Simulation summary

rMS-RPBEl run on orthorhombic CaHOF (Pmn2_1) finished: unit-cell volume = 104.7 Å³, number of atoms in the cell = 8, volume per atom = 13.08 Å³
HSE run on hexagonal dihafnium sulfide (P6_3/mmc) finished: cell volume = 116.3 Å³, number of atoms in the cell = 6
GFN1-xTB (tight binding) run on brookite TiO2 (Pbca) finished: unit-cell volume (24 atoms) = 230.6 Å³
HSE12s+SOC run on rhombohedral chromium diboride (R-3m) finished: unit cell volume (hexagonal axes) = 134.9 Å³, number of atoms in the cell = 18